First-principles data

Task: estimate the r2SCAN+rVV10 shifted to the HSE06 gap result for K8Bi2Te (space group Immm).
Answer: calculated absorption onset relative to the band gap 0.22 eV, E$_{onset}$ (direct absorption, α = 10/μm) 1.95 eV, absorption coefficient at 589 nm from direct transitions 15 per μm and ideal PCE at 0.5 μm absorber thickness (direct transitions only) 22.1 %

Task: estimate the HSE result for SrCoP$_2$O$_7$ (space group P2$_1$/c, monoclinic).
Answer: calculated smallest valence-to-conduction band separation at the same k-point 4.96 eV

Task: estimate the r2SCAN+rVV10 result for YCmSe$_3$ (space group Cmcm, orthorhombic).
Answer: n-type DOS effective mass 0.66 m_e, N$_C$ (300 K) 1.3e+19 per cm³, separation between the lowest conduction band and the next one of the same spin 0.29 eV, effective mass of holes 0.60 m_e, DOS effective mass m*$_{DOS}$ (holes) 0.74 m_e and valence-band effective DOS at 300 K 1.6e+19 per cm³

Q: What does r²SCAN give for chalcopyrite-type NaPN$_2$?
A: The elastic tensor component C$_{11}$ is 312 GPa, the elastic tensor component C$_{12}$ is 42.7 GPa, the elastic tensor component C$_{13}$ is 106 GPa, the elastic tensor component C$_{33}$ is 175 GPa, the elastic tensor component C$_{44}$ is 125 GPa and the elastic tensor component C$_{66}$ is 71.5 GPa.